Computed values

r2SCAN+rVV10 with HSE06 band edges gives a missing arsenic atom in tetragonal ordered GaSb0.75As0.25 in I-42m, #121 a luminescence band width at 300 K for capture of a hole by the defect with charge 0 of 0.22 eV.
r2SCAN+rVV10 with HSE06 band edges predicts that a missing antimony atom in rhombohedral CdGa4Sb4Se in R3m, #160 (Wyckoff site 3a, x = 0, y = 0, z = 0.95) (remark: further charges may be stable) has a luminescence band width at 300 K for capture of an electron by the defect with charge 0 of 0.25 eV.
r2SCAN with HSE06 band edges gives a chlorine-for-oxygen substitution in tilasite (AsCaFMgO4) (on the 8f position with (x, y, z) = (0.18, 0.44, 0.92)) a luminescence band width at 300 K for capture of a hole by the defect with charge -1 of 0.78 eV.
DD-RSH-CAM gives Mg on Ga's site in monoclinic GaAlO3 in C2/m (remark: further charges may be stable) a luminescence band width at 300 K for capture of an electron by the defect with charge 0 of 0.84 eV.
r2SCAN with HSE06 band edges predicts that a barium-for-rubidium substitution in rhombohedral F6Na2RbTm in R3, #146 (remark: further charges may be stable) has a luminescence band width at 300 K for capture of a hole by the defect with charge 0 of 0.80 eV.
r2SCAN with HSE06 band edges gives interstitial F in CaF2 in Fm-3m a luminescence band width at 300 K for capture of an electron by the defect with charge 0 of 0.88 eV.
r2SCAN+rVV10 with HSE06 band edges predicts that a zirconium-for-scandium substitution in rhombohedral Cl6Cs2LiSc in R-3m, #166 (3b (0, 0, 0.5)) (remark: further charges may be stable) has a luminescence band width at 300 K for capture of a hole by the defect with charge 0 of 0.49 eV.
r2SCAN with HSE06 band edges gives a lithium-for-calcium substitution in diopside-type CaGe2MgO6 a luminescence band width at 300 K for capture of an electron by the defect with charge 0 of 0.72 eV.
r2SCAN+rVV10 with HSE06 band edges gives interstitial Pd in PdSeO3 in C2/m a luminescence band width at 300 K for capture of an electron by the defect with charge +1 of 0.35 eV.
r2SCAN with HSE06 band edges gives interstitial S in ZnSc2S4 in Fd-3m a luminescence band width at 300 K for capture of an electron by the defect with charge +1 of 0.38 eV.
r2SCAN with HSE06 band edges gives a chlorine-for-oxygen substitution in monoclinic indium niobate (InNbO4) in P2/c, #13 (at (x, y, z) = (0.24, 0.12, 0.6), Wyckoff 4g) a luminescence band width at 300 K for capture of a hole by the defect with charge 0 of 0.62 eV.
r2SCAN with HSE06 band edges predicts that a nitrogen-for-oxygen substitution in monoclinic AgAuO2 in P21/c, #14 has a luminescence band width at 300 K for capture of a hole by the defect with charge -1 of 0.22 eV.
HSE gives a strontium-for-yttrium substitution in cubic yttrium oxide (Wyckoff site 8a, x = 0, y = 0, z = 0) (remark: further charges may be stable) a luminescence band width at 300 K for capture of an electron by the defect with charge 0 of 0.66 eV.
r2SCAN with HSE06 band edges gives an oxygen-for-phosphorus substitution in triclinic P4RuSi4 in P1, #1 (Wyckoff site 1a, x = 0.77, y = 0.64, z = 0.56) (remark: further charges may be stable) a luminescence band width at 300 K for capture of a hole by the defect with charge -1 of 0.50 eV.
r2SCAN with HSE06 band edges gives an aluminum-for-magnesium substitution in corundum-type Mg4Nb2O9 (4d position, fractional coordinates 1/3, 2/3, 0.31) (remark: further charges may be stable) a luminescence band width at 300 K for capture of a hole by the defect with charge 0 of 0.69 eV.
r2SCAN with HSE06 band edges gives a missing sulfur atom in orthorhombic AuBaFS in Cmme, #67 a luminescence band width at 300 K for capture of a hole by the defect with charge -2 of 0.31 eV.
r2SCAN with HSE06 band edges gives Sb on Ge's site in Ge(SO3)2 in P21/c a luminescence band width at 300 K for capture of a hole by the defect with charge -1 of 0.76 eV.
r2SCAN with HSE06 band edges gives a nitrogen-for-oxygen substitution in monoclinic Ge3Mg2O8 in C2/m, #12 (on the 4i (0.1, 0, 0.37) site) (remark: further charges may be stable) a luminescence band width at 300 K for capture of an electron by the defect with charge 0 of 0.74 eV.
r2SCAN with HSE06 band edges gives B on Si's site in CaAlSiO4F in C2/c (remark: further charges may be stable) a luminescence band width at 300 K for capture of an electron by the defect with charge 0 of 0.84 eV.
r2SCAN+rVV10 with HSE06 band edges gives a missing sulfur atom in rhombohedral NdS2Tl in R-3m, #166 a luminescence band width at 300 K for capture of an electron by the defect with charge +2 of 0.35 eV.
r2SCAN with HSE06 band edges predicts that a lithium-for-zinc substitution in rhombohedral F6PtZn in R-3, #148 (remark: further charges may be stable) has a luminescence band width at 300 K for capture of an electron by the defect with charge 0 of 0.60 eV.
r2SCAN with HSE06 band edges gives an oxygen-on-nitrogen antisite in rhombohedral strontium cyanate (SrC2O2N2) in R3c, #161 (18b (0.04, 0.13, 0.38)) a luminescence band width at 300 K for capture of a hole by the defect with charge -1 of 1.00 eV.
r2SCAN+rVV10 with HSE06 band edges predicts that a tin-for-antimony substitution in monoclinic GeS7Sb4 in P21/m, #11 (2e site (0.85, 0.25, 0.45)) (remark: further charges may be stable) has a luminescence band width at 300 K for capture of an electron by the defect with charge 0 of 0.40 eV.
r2SCAN+rVV10 with HSE06 band edges gives a missing sulfur atom in monoclinic ordered GeSe0.5S0.5 in P21/m, #11 a luminescence band width at 300 K for capture of an electron by the defect with charge +2 of 0.38 eV.
r2SCAN with HSE06 band edges predicts that a missing oxygen atom in tetragonal barium calcium tungstate (Ba2CaWO6) in I4/m, #87 (4e site (0, 0, 0.27)) (remark: further charges may be stable) has a luminescence band width at 300 K for capture of a hole by the defect with charge +1 of 0.67 eV.
r2SCAN with HSE06 band edges predicts that P on S's site in In2S3 in I41/amd (site 16h at 0 0.02 0.41) has a luminescence band width at 300 K for capture of an electron by the defect with charge 0 of 0.33 eV.
r2SCAN with HSE06 band edges predicts that a missing aluminum atom in WZ aluminum arsenide (remark: further charges may be stable) has a luminescence band width at 300 K for capture of an electron by the defect with charge -2 of 0.28 eV.
r2SCAN with HSE06 band edges gives a phosphorus-for-silicon substitution in stillwellite-type BLaO5Si in P31, #144 a luminescence band width at 300 K for capture of a hole by the defect with charge -3 of 0.70 eV.
r2SCAN with HSE06 band edges predicts that Mg on In's site in Li4InAsO6 in C2 (remark: further charges may be stable) has a luminescence band width at 300 K for capture of an electron by the defect with charge 0 of 0.76 eV.
r2SCAN with HSE06 band edges gives an arsenic-on-gallium antisite in monoclinic Al2As3Ga in Cc, #9 a luminescence band width at 300 K for capture of an electron by the defect with charge +1 of 0.24 eV.
r2SCAN+rVV10 with HSE06 band edges predicts that interstitial tellurium in monoclinic Bi3LaTe6 in P21/m, #11 has a luminescence band width at 300 K for capture of a hole by the defect with charge +1 of 0.26 eV.
r2SCAN with HSE06 band edges predicts that Mg on Ga's site in Ca5Ga6O14 in Cmc21 (site 8b at 0.24 0.1 0.27) has a luminescence band width at 300 K for capture of an electron by the defect with charge 0 of 0.68 eV.